TiV3Co8 [P-4m2] by GGA-PBEsol → conventional cell volume (12 atoms) 134.9 Å³, volume per atom 11.24 Å³
MgZnSeTe [R3m] by PET-OMAD-S (machine-learned potential) → unit cell volume (hexagonal axes) 261.9 Å³, number of formula units Z 3